Calculated properties

Ca4Se3O in Pm-3m | DFT-PBEsol | volume of the unit cell (8 atoms) 183.7 Å³
Bi2RuFeO6 in R3 | RPBE | volume of the unit cell (hexagonal axes) 399.4 Å³ | number of atoms in the cell 30 | volume per atom 13.31 Å³
ordered Hg0.5Zn0.5Se0.5Te0.5 in Pmm2 | DFT-PBEsol | conventional cell volume 113.1 Å³ | number of atoms in the cell 4
YScAu2Si2 in P3m1 | DFT-PBEsol | conventional cell volume (Z = 1) 110.9 Å³
CsTlTe in P3m1 | SevenNet-0 (machine-learned potential) (remark: doubtful: it relaxed to a cell whose proportions differ from the given one's by over 8%) | conventional cell volume (Z = 1) 138.1 Å³
cubic bismuth(III) fluoride | DFT-PBE | unit cell volume 193.4 Å³ | number of formula units Z 4
YTaN2O in Pnma | MACE-MPA-0 (machine-learned potential) | unit cell volume 252.1 Å³ | number of atoms in the cell 20 | volume per atom 12.60 Å³
LaSi2Ge2 in P-3m1 | DFT-r2SCAN | cell volume V 108.6 Å³ | number of formula units Z 1
Sb2SSeTe in R3m | optB88-vdW | unit-cell volume (hexagonal axes, Z = 3) 441.1 Å³ | volume per atom 29.40 Å³
Cd3HgBeSTe4 in Pm | DFT-r2SCAN | unit cell volume 613.6 Å³ | number of formula units Z 2 | volume per atom 30.68 Å³
NaAu3Hf2O6 in C2/m | DFT-r2SCAN | unit cell volume 350.9 Å³ | number of formula units Z 2 | volume per atom 14.62 Å³
HfTaW2Si2 in Fmm2 | OFR2 | unit-cell volume 371.0 Å³ | number of atoms in the cell 24
MgCd2Co3O6 in Cm | PET-OMat-S (machine-learned potential) | volume of the unit cell (24 atoms) 329.6 Å³
SrAuSi3 in I4mm | DFT-PBE | conventional cell volume (10 atoms) 197.4 Å³
Li2CaRuCl8 in P-1 | r2SCAN+rVV10 | unit cell volume 278.2 Å³ | number of atoms in the cell 12
GaB2P3 in P3m1 | DFT-PBE | unit cell volume (6 atoms) 88.14 Å³
Nb3Cu2Tl2 in P4/mmm | DFT-r2SCAN | conventional cell volume 134.7 Å³ | number of atoms in the cell 7
ZrNb2As in Cmcm | DFT-r2SCAN | unit cell volume (Z = 4) 298.1 Å³ | volume per atom 18.63 Å³
Ti2MoIr3Si3 in Amm2 | DFT-r2SCAN | cell volume 258.7 Å³ | number of formula units Z 2
Ca2NiMoO6 in P-1 | r2SCAN+U | unit cell volume 257.0 Å³ | number of atoms in the cell 20
BaMgO2 in P4/mmm | rigid-ion Morse (force field) | conventional cell volume 65.82 Å³ | number of atoms in the cell 4
Bi2Ir in Fm-3m | DFT-PBEsol | cell volume (Z = 4) 294.6 Å³
ordered Ba0.5Ca0.5AuSi in Pmm2 | RPBE | unit cell volume 155.8 Å³ | number of atoms in the cell 6
CuGaF6 in C2/m | r2SCAN+rVV10 | unit cell volume (Z = 2) 180.0 Å³
GeSiSe3 in P21/c | HSE06+D3 | unit cell volume (Z = 4) 505.6 Å³ | volume per atom 25.28 Å³
Mg3Mn3Se4Te2 in P3m1 | r2SCAN+rVV10 (remark: not the ground state) | conventional cell volume (12 atoms) 333.9 Å³
Pb4FeRuTa2O12 in I4/mmm | MACE-MPA-0 (machine-learned potential) | unit cell volume (Z = 2) 532.8 Å³ | volume per atom 13.32 Å³
MgBeZn2Se4 in Aem2 | MACE-MPA-0 (machine-learned potential) | volume of the conventional unit cell (Z = 4) 730.5 Å³
BiAlSe3 in R3m | rVV10 | cell volume (hexagonal axes, 15 atoms) 388.1 Å³
Cs2TeI4 in I4/mmm | r2SCAN+D4 | conventional cell volume (14 atoms) 733.5 Å³
SrBiFeNbO6 in R3 | SevenNet-l3i5 (machine-learned potential) | unit cell volume (hexagonal axes) 415.6 Å³ | number of atoms in the cell 30
Ti2PtGe2 in P4/mbm | GAM | conventional cell volume (10 atoms) 156.0 Å³